Simulation summary

CaAg2S2 [No. 164] by r2SCAN → molar heat capacity at constant volume at 50 K 48.0 J/(mol K), molar heat capacity at constant volume at 100 K 85.5 J/(mol K), molar heat capacity at constant volume at 200 K 111.5 J/(mol K), molar heat capacity at constant volume at 298 K 118.5 J/(mol K), molar heat capacity at constant volume at 600 K 123.0 J/(mol K), molar heat capacity at constant volume at 1000 K 124.0 J/(mol K)
RuCo2Ni2Al5 [No. 8] by PBEsol+DMFT → linear specific heat coefficient γ 33.64 mJ/(mol K²)
K2U2NpS6 [C2/m] by r2SCAN+rVV10 → distance to the convex hull 25 meV/atom, cohesive energy per atom 5.23 eV/atom, total density of states (TDOS) at E_F 0.15 per eV per atom, unrenormalized Sommerfeld coefficient γ_0 3.8 mJ/(mol K²), density ρ 5.12 g/cc, E_form (SOC) -1.812 eV/atom
amorphous B46H27N27 at 2.363 g/cm³ by r2SCAN+rVV10 (remark: a learned potential made the glass; the glass is under strong stress) → vibrational entropy S_vib at 300 K 0.641 k_B per atom, zero-point energy 185 meV/atom
HfTa2N [No. 129] by r2SCAN → distance to the convex hull 54 meV/atom, cohesive energy per atom 7.68 eV/atom, total density of states (TDOS) at E_F 0.58 per eV per atom, unrenormalized Sommerfeld coefficient γ_0 5.44 mJ/(mol K²), density ρ 15.23 g/cc, E_form (SOC) -0.912 eV/atom
ordered Ga0.5Al0.5N [No. 156] by PBEsol → S(298.15 K) 26.98 J/(mol K)
rock-salt titanium mononitride (TiN) by r2SCAN, harmonic → upper bound over lower bound of the lowest forbidden phonon frequency range (DFT-r2SCAN, 1 if there is none) 1.68, zero-point energy E_ZP from r2SCAN phonons 73.2 meV/atom, r2SCAN vibrational entropy at 298 K 30.4 J/(mol K) [measured: standard entropy 7.24 cal/(mol K) (S(298.15 K) - S(0 K))]
BaRhSn4 [No. 63] by r2SCAN → distance to the convex hull 44 meV/atom, cohesive energy per atom 3.93 eV/atom, total density of states (TDOS) at E_F 0.41 per eV per atom, unrenormalized Sommerfeld coefficient γ_0 5.82 mJ/(mol K²), density ρ 7.60 g/cc, E_form (SOC) -0.506 eV/atom
HfNi7P2 [No. 139] by r2SCAN → distance to the convex hull 44 meV/atom, cohesive energy per atom 5.09 eV/atom, total density of states (TDOS) at E_F 0.40 per eV per atom, unrenormalized Sommerfeld coefficient γ_0 9.3 mJ/(mol K²), density ρ 8.96 g/cc, E_form (SOC) -0.519 eV/atom
La2TiZnAs2O2 [No. 115], [100] axis strained by +1.5%, remaining dimensions unchanged by PBEsol+DMFT → linear specific heat coefficient γ 13.928 mJ/(mol K²)
NiCuAg3 [No. 8], at a pressure of 4 GPa by PBEsol+DMFT → linear specific heat coefficient γ 8.205 mJ/(mol K²)
Y4Al5Si6 [Cmc21] by r2SCAN → distance to the convex hull 84 meV/atom, cohesive energy per atom 4.62 eV/atom, total density of states (TDOS) at E_F 0.38 per eV per atom, unrenormalized Sommerfeld coefficient γ_0 13.3 mJ/(mol K²), density ρ 3.69 g/cc
AgRhTeO6 [No. 163] by r2SCAN → molar heat capacity at constant volume at 50 K 30.6 J/(mol K), molar heat capacity at constant volume at 100 K 72.0 J/(mol K), molar heat capacity at constant volume at 200 K 135.9 J/(mol K), molar heat capacity at constant volume at 298 K 171.9 J/(mol K), molar heat capacity at constant volume at 600 K 207.9 J/(mol K), molar heat capacity at constant volume at 1000 K 218.7 J/(mol K)
Zr4IrCu3 [No. 166] by r2SCAN → distance to the convex hull 45 meV/atom, cohesive energy per atom 5.55 eV/atom, total density of states (TDOS) at E_F 0.83 per eV per atom, unrenormalized Sommerfeld coefficient γ_0 15.68 mJ/(mol K²), density ρ 8.89 g/cc, E_form (SOC) -0.360 eV/atom
Y5GeAs4 [No. 87] by r2SCAN → distance to the convex hull 56 meV/atom, cohesive energy per atom 5.19 eV/atom, total density of states (TDOS) at E_F 0.36 per eV per atom, unrenormalized Sommerfeld coefficient γ_0 8.5 mJ/(mol K²), density ρ 5.47 g/cc
VSn, (10-11) film, ca. 8 Å thick, outermost tin exchanged for indium by PBEsol+DMFT → linear specific heat coefficient γ 6.246 mJ/(mol K²)
TiCrN [No. 129] by PBEsol+DMFT → linear specific heat coefficient γ 5.220 mJ/(mol K²)
Ag4AuBi [Pmma] by r2SCAN → distance to the convex hull 99 meV/atom, cohesive energy per atom 2.81 eV/atom, total density of states (TDOS) at E_F 0.25 per eV per atom, unrenormalized Sommerfeld coefficient γ_0 3.48 mJ/(mol K²), density ρ 11.4 g/cc, E_form (SOC) 0.073 eV/atom
Y2Zn5Ga3 [No. 72] by r2SCAN → distance to the convex hull 6 meV/atom, cohesive energy per atom 2.90 eV/atom, total density of states (TDOS) at E_F 0.31 per eV per atom, unrenormalized Sommerfeld coefficient γ_0 7.4 mJ/(mol K²), density ρ 6.65 g/cc
NiPt3Se4 [No. 69], in the unit cell of NiPt3S4 by PBEsol+DMFT → linear specific heat coefficient γ 1.728 mJ/(mol K²)
Cu4Ni2Sn3Sb3 [No. 155] by PBEsol+DMFT → linear specific heat coefficient γ 12.74 mJ/(mol K²)
ordered Ge0.5Si0.5 [No. 186], temperature: 300 by self-consistent phonons (a learned potential corrected by r2SCAN, on DFT's structure as the potential relaxed it when warm) → vibrational entropy at 300 K from SCPH with an r2SCAN-corrected machine-learning potential 24.9 J/(mol K), SCPH stabilisation temperature with a machine-learned force field corrected to the r2SCAN level 0.0 K, degree of anharmonicity σ at 300 K from SCPH with a machine-learned potential corrected to r2SCAN, neglecting zero-point vibrations 0.14
Sc11Rh4 [No. 225] by r2SCAN → distance to the convex hull 0.0 meV/atom, cohesive energy per atom 5.01 eV/atom, total density of states (TDOS) at E_F 0.84 per eV per atom, unrenormalized Sommerfeld coefficient γ_0 29.7 mJ/(mol K²), density ρ 5.03 g/cc
La2PdSn3 [No. 25] by r2SCAN → distance to the convex hull 43 meV/atom, cohesive energy per atom 4.46 eV/atom, total density of states (TDOS) at E_F 0.34 per eV per atom, unrenormalized Sommerfeld coefficient γ_0 4.80 mJ/(mol K²), density ρ 7.33 g/cc, E_form (SOC) -0.839 eV/atom